Formula & Symmetry & Method & Result \\
\hline
CoAlB$_3$O$_7$(OH) & P2$_1$/m & r2SCAN & modulus of elasticity in shear 168 GPa; modulus of elasticity 407 GPa \\
Ti$_2$MoC$_3$ (titanium molybdenum carbide) & Pnma & r2SCAN & modulus of elasticity in shear 211 GPa; modulus of elasticity 507 GPa; Poisson's ratio ν 0.20; density 6.21 g/cc; bulk modulus 285 GPa; universal elastic anisotropy index 0.05 \\
LaPdPtIn & P-3m1 & r2SCAN & modulus of elasticity in shear 33.2 GPa; modulus of elasticity 89.3 GPa; Poisson's ratio ν 0.34; density 10.4 g/cc; bulk modulus 93.1 GPa; universal elastic anisotropy index 0.12 \\
KTc$_4$O$_8$ (potassium technetium oxide) & C2/m & r2SCAN & modulus of elasticity in shear 54 GPa; modulus of elasticity 143 GPa \\
Ru$_2$OsGa$_3$Al$_3$ intermetallic & P4/nmm & r2SCAN & modulus of elasticity in shear 133 GPa; modulus of elasticity 323 GPa \\
CrRuAs$_2$ (chromium ruthenium arsenide) & Pmn2$_1$ & r2SCAN & modulus of elasticity in shear 77.8 GPa; modulus of elasticity 197 GPa; Poisson's ratio ν 0.27; density 8.08 g/cc; bulk modulus 138 GPa; universal elastic anisotropy index 0.38 \\
Li$_{16}$Zn$_8$Al$_{16}$Se$_{37}$S$_2$ & P1 & r²SCAN+rVV10 & modulus of elasticity in shear 20 GPa; modulus of elasticity 53 GPa \\
Zr$_9$Cr$_4$Fe intermetallic & P6$_3$/mmc & r2SCAN & modulus of elasticity in shear 37 GPa; modulus of elasticity 98 GPa \\
La$_2$Ag$_2$Al intermetallic & C2/m & r2SCAN & modulus of elasticity in shear 13.0 GPa; modulus of elasticity 36.1 GPa; Poisson's ratio ν 0.39; density 6.60 g/cc; bulk modulus 53.6 GPa; universal elastic anisotropy index 1.1 \\
Ba$_2$BiSb$_2$ (barium bismuth antimonide) & Immm & r²SCAN+rVV10 & modulus of elasticity in shear 19 GPa; modulus of elasticity 50 GPa \\
BaZn$_2$O$_3$ (barium zinc oxide) & Immm & r2SCAN & modulus of elasticity in shear 56 GPa; modulus of elasticity 146 GPa \\
Sc$_3$Zr$_2$In$_4$ intermetallic & C2/m & r2SCAN & modulus of elasticity in shear 33.8 GPa; modulus of elasticity 88.9 GPa; Poisson's ratio ν 0.32; density 6.35 g/cc; bulk modulus 80.3 GPa; universal elastic anisotropy index 5.9 \\
ZrTi$_2$Ni intermetallic & Cmcm & r2SCAN & modulus of elasticity in shear 46 GPa; modulus of elasticity 123 GPa \\
InZr3S6 & P-31m & r2SCAN & modulus of elasticity in shear 17 GPa; modulus of elasticity 43 GPa \\
HfTi$_5$N$_4$ (hafnium titanium nitride) & C2/m & r2SCAN & modulus of elasticity in shear 126 GPa; modulus of elasticity 316 GPa \\
NbWSe4 & P-6m2 & r²SCAN+rVV10 & modulus of elasticity in shear 30.5 GPa; modulus of elasticity 76.0 GPa; Poisson's ratio ν 0.24; density 7.62 g/cc; bulk modulus 39.1 GPa; universal elastic anisotropy index 4.6 \\